Computed values

r2SCAN meta-GGA gives La2Pd4Ga5 [Fmmm] an energy above hull of 42 meV/atom, a cohesive energy of 4.30 eV/atom, a states at Fermi level of 0.34 per eV per atom, an unenhanced Sommerfeld coefficient of 8.7 mJ/(mol K²) and a density of 8.25 g/cm³.
r2SCAN, quasi-harmonic to first order, at constant pressure, with the electrons' part, if any gives VSe [P6_3/mmc] a heat capacity at constant pressure at 300 K by r2SCAN of 47.4 J/(mol K).
r2SCAN+rVV10, quasi-harmonic to first order, at constant pressure, with the electrons' part, if any predicts that Er4Sb3 [I-43d] has a heat capacity at constant pressure at 300 K by r2SCAN of 178.5 J/(mol K).
PBEsol+DMFT gives Ti4GaGeN2 [P-6m2] an electronic heat capacity coefficient γ of 9.880 mJ/(mol K²).
r2SCAN, harmonic predicts that YCuZn4 [P-6m2] (element: Zn) has a ratio of the lowest phonon gap's upper edge to its lower (1 if there is no gap) by r2SCAN of 1, a zero-point energy by r2SCAN of 26.7 meV per atom, a vibrational entropy at 298 K by r2SCAN of 218.4 J/(mol K), a mean frequency of Zn's vibrations by r2SCAN of 149 cm⁻¹, a mean force constant of Zn by r2SCAN of 97 N/m and a root-mean-square displacement of Zn along one axis at 0 K by r2SCAN of 0.0451 Å.
In the lab, GaAsO4 (P3121) shows a heat capacity of 118.26 J/(mol K) (298 K). r2SCAN meta-GGA gives GaAsO4 [C2221] an isochoric heat capacity (50 K) of 22.2 J/(mol K), an isochoric heat capacity (100 K) of 48.6 J/(mol K), an isochoric heat capacity (200 K) of 84.0 J/(mol K), an isochoric heat capacity (298 K) of 105.6 J/(mol K), an isochoric heat capacity (600 K) of 133.8 J/(mol K) and an isochoric heat capacity (1000 K) of 143.4 J/(mol K).
r2SCAN meta-GGA predicts that GeSi7 [P-43m] has a vibrational entropy (50 K) of 8.0 J/(mol K), a vibrational entropy (100 K) of 36.0 J/(mol K), a vibrational entropy (200 K) of 103.2 J/(mol K), a vibrational entropy (298 K) of 161.6 J/(mol K), a vibrational entropy (600 K) of 284.8 J/(mol K) and a vibrational entropy (1000 K) of 383.2 J/(mol K).
r2SCAN, harmonic predicts that W9Tc11Zn3Si37 [P4mm] has a ratio of the lowest phonon gap's upper edge to its lower (1 if there is no gap) by r2SCAN of 1, a zero-point energy by r2SCAN of 50.9 meV per atom and a vibrational entropy at 298 K by r2SCAN of 1296 J/(mol K).
r2SCAN meta-GGA predicts that HfNb6Sn6 [P6/mmm] has an energy above hull of 0.0 meV/atom, a cohesive energy of 5.20 eV/atom, a states at Fermi level of 0.40 per eV per atom, an unenhanced Sommerfeld coefficient of 12.3 mJ/(mol K²), a density of 8.83 g/cm³ and a formation energy with spin-orbit coupling of -0.242 eV/atom.
PBEsol+DMFT gives ZrFe2In [P4/mmm] an electronic heat capacity coefficient γ of 33.044 mJ/(mol K²).
r2SCAN meta-GGA predicts that Sc5RuPd4 [P4/mmm] has an energy above hull of 4 meV/atom, a cohesive energy of 5.16 eV/atom, a states at Fermi level of 0.49 per eV per atom, an unenhanced Sommerfeld coefficient of 11.6 mJ/(mol K²) and a density of 7.12 g/cm³.
r2SCAN+U gives orthorhombic GdMnO3 an isochoric heat capacity (50 K) of 15.0 J/(mol K), an isochoric heat capacity (100 K) of 40.5 J/(mol K), an isochoric heat capacity (200 K) of 80.0 J/(mol K), an isochoric heat capacity (298 K) of 99.5 J/(mol K), an isochoric heat capacity (600 K) of 117.5 J/(mol K) and an isochoric heat capacity (1000 K) of 122.0 J/(mol K).
r2SCAN+rVV10 gives SrLa5Te6 [C2/m] an energy above hull of 19 meV/atom, a cohesive energy of 5.03 eV/atom, a states at Fermi level of 0.58 per eV per atom, an unenhanced Sommerfeld coefficient of 16.4 mJ/(mol K²), a density of 6.28 g/cm³ and a formation energy with spin-orbit coupling of -1.850 eV/atom.
r2SCAN meta-GGA gives Li6O(PO4)Br [F-43m] an isochoric heat capacity (50 K) of 34 J/(mol K), an isochoric heat capacity (100 K) of 88 J/(mol K), an isochoric heat capacity (200 K) of 177 J/(mol K), an isochoric heat capacity (298 K) of 230 J/(mol K), an isochoric heat capacity (600 K) of 291 J/(mol K) and an isochoric heat capacity (1000 K) of 311 J/(mol K).
PBEsol+DMFT predicts that Pd2Ni6N [Fm-3m] has an electronic heat capacity coefficient γ of 53.739 mJ/(mol K²).
r2SCAN+rVV10 gives amorphous silicon-nitrogen-hydrogen (30 at.% Si, 38 at.% N and 32 at.% H, 2.522 g/cc) (remark: a learned potential made the glass) a vibrational entropy at 300 K of 1.072 k_B per atom and a zero-point energy of 161 meV/atom.
PBEsol+DMFT predicts that IrCo4 [I4/m] has an electronic heat capacity coefficient γ of 42.415 mJ/(mol K²).
r2SCAN meta-GGA gives Hf2V3Ru [P63/mmc] an energy above hull of 9 meV/atom, a cohesive energy of 5.83 eV/atom, a states at Fermi level of 0.60 per eV per atom, an unenhanced Sommerfeld coefficient of 8.52 mJ/(mol K²), a density of 10.5 g/cm³ and a formation energy with spin-orbit coupling of -0.328 eV/atom.
PET-MAD, harmonic, on a structure that the potential relaxed and DFT didn't predicts that BaPdAl2O5 [Cmcm] has a ratio of the lowest phonon gap's upper edge to its lower (1 if there is no gap) by a learned potential of 1.15, a zero-point energy by a learned potential of 72.8 meV per atom and a vibrational entropy at 298 K by a learned potential of 169.2 J/(mol K).
r2SCAN meta-GGA gives ordered CaMg0.8Zn0.2 [P4/mmm] an energy above hull of 26 meV/atom, a cohesive energy of 1.98 eV/atom, a states at Fermi level of 0.74 per eV per atom, an unenhanced Sommerfeld coefficient of 3.50 mJ/(mol K²) and a density of 2.02 g/cm³.
r2SCAN+rVV10 predicts that Ag2HgSnTeS3 [Cm] has an isochoric heat capacity (50 K) of 89.6 J/(mol K), an isochoric heat capacity (100 K) of 137.6 J/(mol K), an isochoric heat capacity (200 K) of 176.8 J/(mol K), an isochoric heat capacity (298 K) of 188.0 J/(mol K), an isochoric heat capacity (600 K) of 196.8 J/(mol K) and an isochoric heat capacity (1000 K) of 198.4 J/(mol K).
PBEsol+DMFT predicts that Ba2TiS2Te2 [I4/mmm] (with the lattice vectors of Ba2ZrS2Te2) has an electronic heat capacity coefficient γ of 2.625 mJ/(mol K²).
r2SCAN meta-GGA gives HfZr5N4 [C2/m] an energy above hull of 52 meV/atom, a cohesive energy of 6.96 eV/atom, a states at Fermi level of 0.48 per eV per atom, an unenhanced Sommerfeld coefficient of 11.4 mJ/(mol K²), a density of 7.93 g/cm³ and a formation energy with spin-orbit coupling of -1.563 eV/atom.
r2SCAN meta-GGA gives CaNi4In6 [I-42m] an energy above hull of 20 meV/atom, a cohesive energy of 3.49 eV/atom, a states at Fermi level of 0.50 per eV per atom, an unenhanced Sommerfeld coefficient of 12.9 mJ/(mol K²) and a density of 7.57 g/cm³.